| Compound | Symmetry | Functional | Result |
|---|---|---|---|
| TlBr$_2$I | P6$_3$/mmc, no. 194 | r²SCAN | unit-cell volume (Z = 2) 396.3 Å³ |
| Zr2Co | I4/mcm | HSE06 | unit cell volume (12 atoms) 219.4 Å³; volume per atom 18.29 Å³ |